First-principles data

Formula  Symmetry  Method  Vibrational contribution to the entropy at 50 K [J/(mol K)]  Vibrational contribution to the entropy at 100 K [J/(mol K)]  Vibrational contribution to the entropy at 200 K [J/(mol K)]  Vibrational contribution to the entropy at 298 K [J/(mol K)]  Vibrational contribution to the entropy at 600 K [J/(mol K)]  Vibrational contribution to the entropy at 1000 K [J/(mol K)]
Ag$_{6}$TiF$_{12}$  R-3  DFT (r2SCAN)  114  270  507  671  986  1224
AgScSnS$_{4}$  Imma  DFT (r2SCAN)  27.3  74.9  159.6  221.2  337.4  424.9
MgFeCrO4  P4122  r2SCAN+U  2.8  16.8  60.9  105.7  208.6  293.3
YbCu$_{4}$Ag  F-43m  DFT (r2SCAN)  25.2  82.8  169.2  225.6  328.2  403.8
SrNi$_{2}$V$_{2}$O$_{8}$  I4$_{1}$cd  r2SCAN+U  16  62  166  255  446  602
RbCuCl3  C2/c  r2SCAN+rVV10  33.5  82.5  153.0  199.5  284.5  347.5
NaScCl4  Pbcn  r2SCAN+rVV10  25.8  73.8  152.4  205.8  306.6  382.2
Bi8Te3  R-3m  r2SCAN+rVV10  143  294  473  581  771  911
CaV(BO$_{3}$)$_{2}$  P-1  r2SCAN+U  5  28  87  142  273  387
C4H6ClN3Zn  P21/c  r2SCAN+rVV10  22  63  136  194  333  471
Ba$_{5}$Sb$_{2}$O$_{2}$  P4/mmm  r2SCAN+rVV10  81.9  184.5  317.7  402.3  556.2  670.5
FeV$_{2}$Se$_{4}$  Cm  DFT (r2SCAN)  20.3  74.9  168.0  231.7  349.3  438.2